Simulation summary

r²SCAN run on tetragonal Al₂Zn₂La [I4/mmm] finished: lightness (L*) = 80, a* = -1, CIELAB b* (+ yellow, − blue) = -2, chroma in the CIE L*a*b* colour space = 2